Calculated properties

| compound | space group | functional | result |
|---|---|---|---|
| Sn2HfZrS6 | Pmc21 | r²SCAN | unit cell volume 494.9 Å³; number of formula units Z 2 |
| Fe3CrO6 | R3 | r²SCAN | conventional cell volume (hexagonal axes) 296.7 Å³; number of formula units Z 3 |
| Fe32O35 | P1 | r2SCAN+U | unit cell volume (67 atoms) 702.8 Å³; volume per atom 10.49 Å³ |
| CsHg2ScCl6 | C2/m | r2SCAN+rVV10 | cell volume V 537.0 Å³; number of formula units Z 2; volume per atom 26.85 Å³ |